According to HSE06 with r2SCAN's spin-orbit shift, a vertical MoTeS/hafnium nitride iodide heterostructure of monolayers has a theoretical energy gap of HfNI of 1.37 eV and a theoretical energy gap of MoTeS of 1.49 eV.
At the HSE06 with r2SCAN's spin-orbit shift level, In2Se3-oct on GeH (remark: unreliable, as it has next to no gap) shows a theoretical energy gap of GeH of 1.952 eV and a theoretical energy gap of In2Se3-oct of 1.504 eV.
According to HSE06 with r2SCAN's spin-orbit shift, ZrSSe on MoSTe (remark: unreliable, as it has next to no gap) has a theoretical energy gap of MoSTe of 1.49 eV and a theoretical energy gap of ZrSSe of 1.38 eV.
According to HSE06 with r2SCAN's spin-orbit shift, a vertical tungsten sulfoselenide/Mo0.75W0.25S2 heterostructure of monolayers has a theoretical energy gap of Mo0.75W0.25S2 of 2.064 eV and a theoretical energy gap of WSeS of 1.904 eV.
At the HSE06 with r2SCAN's spin-orbit shift level, a vertical tin monosulfide/antimony telluride heterostructure of monolayers shows a theoretical energy gap of Sb2Te3 of 0.718 eV and a theoretical energy gap of SnS of 2.13 eV.
At the HSE06 with r2SCAN's spin-orbit shift level, a vertical PtTeS/lead iodide heterostructure of monolayers shows a theoretical energy gap of PbI2 of 2.54 eV and a theoretical energy gap of PtTeS of 1.23 eV.
At the HSE06 with r2SCAN's spin-orbit shift level, a vertical ZrSeS/PtSeS heterostructure of monolayers shows a theoretical energy gap of PtSeS of 2.11 eV and a theoretical energy gap of ZrSeS of 1.38 eV.
At the HSE06 with r2SCAN's spin-orbit shift level, PtO2 on HfS3 shows a theoretical energy gap of HfS3 of 1.937 eV and a theoretical energy gap of PtO2 of 3.429 eV.
At the HSE06 with r2SCAN's spin-orbit shift level, a vertical molybdenum disulfide/gallium selenide heterostructure of monolayers shows a theoretical energy gap of GaSe of 2.983 eV and a theoretical energy gap of MoS2 of 2.074 eV.
At the HSE06 with r2SCAN's spin-orbit shift level, a vertical platinum disulfide/PtSeS heterostructure of monolayers shows a theoretical energy gap of PtSeS of 2.11 eV and a theoretical energy gap of PtS2 of 2.62 eV.
At the HSE06 with r2SCAN's spin-orbit shift level, a vertical scandium oxybromide/platinum dioxide heterostructure of monolayers shows a theoretical energy gap of PtO2 of 3.43 eV and a theoretical energy gap of ScOBr of 4.83 eV.
According to HSE06 with r2SCAN's spin-orbit shift, PtO2 on HfNBr has a theoretical energy gap of HfNBr of 2.97 eV and a theoretical energy gap of PtO2 of 3.43 eV.